| formula | space group | functional | G<sub>VRH</sub> [GPa] | isotropic Young's modulus in the Voigt–Reuss–Hill (VRH) scheme [GPa] | ν<sub>VRH</sub> | longitudinal sound velocity v<sub>l</sub> (polycrystalline) [km s⁻¹] | aggregate shear-wave velocity V<sub>S</sub> [km s⁻¹] | Θ<sub>D</sub> (elastic) [K] |
|---|---|---|---|---|---|---|---|---|
| Cd<sub>2</sub>LuPt | Cmcm | PET-OMat-S (machine-learned potential) | 27.74 | 74.75 | 0.347 | 3.227 | 1.561 | 187.3 |